At the r2SCAN+rVV10 level, orthorhombic K2Pt3Te4 (Fmmm, no. 69) shows an average volume per atom of 29.3 Å³ per atom.
According to r2SCAN meta-GGA, rhombohedral LuBi3O6 (R-3, no. 148) has an average volume per atom of 16.9 Å³ per atom.